Task: estimate the r2SCAN+rVV10 result for Bi2PdRhSr (No. 11).
Answer: cell volume 243.9 Å³ and number of atoms in the cell 10

Q: What does DFT (PBEsol) give for Sc2InAlN4 (R3m)?
A: The cell volume (hexagonal axes) is 259.0 Å³, the number of atoms in the cell is 24 and the volume per atom is 10.79 Å³.